Calculated properties

| Crystal | Space group | Functional | Result |
|---|---|---|---|
| Nd2Te3O12 | P-3m1 | r2SCAN, harmonic | lowest zone-centre optical mode frequency calculated with r2SCAN (negative if imaginary) 95 cm^-1; r2SCAN maximum zone-center phonon frequency without the nonanalytic correction 834 cm^-1; lowest wavenumber of the cell-doubling phonons calculated with r2SCAN (negative if imaginary) 43 cm^-1; wavenumber of the largest imaginary mode at the r²SCAN level (written as negative, 0 if absent) 0 cm^-1; r²SCAN maximum phonon frequency ω_max 843 cm^-1; r²SCAN mean phonon frequency 381 cm^-1 |
| PuTl2LiBr6 | P21/c | r2SCAN+U | Tl 6s PDOS per atom integrated over occupied states 2.0; mean energy of the filled thallium 6s states measured from the valence band edge -3.68 eV; Tl 6p PDOS per atom integrated over occupied states 0.7; Pu 6d PDOS per atom integrated over occupied states 1.9; Pu 5f PDOS per atom integrated over occupied states 5.3; mean energy of the filled plutonium 5f states measured from the valence band edge -0.56 eV |